Compound & Space group & System & Functional & Result \\
\hline
Ga1 Mn3 V2 & Cmmm, no. 65 & - & r2SCAN & mean V Bader volume 11.9 Å³; mean Mn Bader volume 14.1 Å³; mean Ga Bader volume 15.8 Å³ \\
Ba1 I1 In1 O6 & P312, no. 149 & temperature: 600 K & r2SCAN & wavenumber below which modes carry 50% of the heat in a polycrystal with 100 nm grains 58 cm⁻¹; wavenumber below which modes carry 90% of the heat in a polycrystal with 100 nm grains 221 cm⁻¹ \\
MgRuIr2Ga4 & R-3m & - & r2SCAN & spectral width of the indefinite-permittivity range 0.06 eV; avg. Im ε_inter for λ from 800 to 2500 nm 22 \\
Au3ZnSb2 & I4/mmm & - & r2SCAN & spectral width of the indefinite-permittivity range 0.00 eV; avg. Im ε_inter for λ from 800 to 2500 nm 42 \\